First-principles data

| formula | space group | method | volume per atom [Å^3/atom] |
|---|---|---|---|
| Cd3PbTe4 | Pm-3m | PBEsol | 28.3 |
| HfZrMoPt | F-43m | r2SCAN | 18.0 |
| Ag₂SnGeSi₂P₆ | P1 | PET-OMAD-S (machine-learned potential) | 20.7 |
| Rb₄CuCo₂O₇ | P1̄ | r2SCAN+U | 19.5 |